DFT results

rocksalt LaSe in Fm-3m, No. 225
functional: r²SCAN
D(E) averaged from about 0.2 eV below to about 0.2 eV above EF: 0.600 states/eV per atom
mean Fermi velocity ⟨vF⟩: 6.925 10⁵ m/s
Drude plasma energy ħω_p averaged over directions: 5.480 eV
direction-averaged ρλ: 12.06 10⁻¹⁶ Ω m²

B1 InN
functional: optB88-vdW
D(E) averaged from about 0.2 eV below to about 0.2 eV above EF: 0.158 states/eV per atom
mean Fermi velocity ⟨vF⟩: 2.705 10⁵ m/s